{"formula": "TiSe", "sg": "Pnma", "xc": "DFT-PBEsol", "unit cell volume [Å³]": 134.8, "number of atoms in the cell": 8}
{"formula": "Lu2RhCoC2", "sg": "Pmmm", "xc": "DFT-PBEsol", "volume of the conventional unit cell (6 atoms) [Å³]": 86.28}